Simulation summary

We ran DFT (r2SCAN) on monoclinic Hf$_2$TiNi$_2$Pt$_2$As$_4$ in Pm and found that its shear modulus is 60.3 GPa, its elastic modulus is 158 GPa, its negative ratio of transverse to axial strain is 0.31, its ρ$_{calc}$ is 11.1 g/cm3, its bulk modulus is 135 GPa and its elastic anisotropy index Aᵁ is 0.22.
We ran hybrid DFT (HSE06) on N on O's site in amorphous SnO2 (mean over sites) (remark: this method missed its lab check; a learned potential made the glass; only 2 of 6 sites gave a value) and found that its ε$_{vert}$(0→+1) − E$_{VBM}$ is -0.10 eV and its E$_{CBM}$ − ε$_{vert}$(0→+1) is 2.39 eV.